{"compound": "monoclinic AgO₁₀P₂V₂", "space_group": "P2₁/c, no. 14", "method": "r²SCAN+U", "crystallographic density D_x [g/cc]": 3.97, "decomposition energy ΔE_d (compound minus competing phases) [meV per atom]": -2}
{"compound": "TiSSe", "space_group": "P3m1", "system": "sheet, 1 layer", "method": "PBE+D3(BJ)", "cleaving energy [J m-2]": 0.53}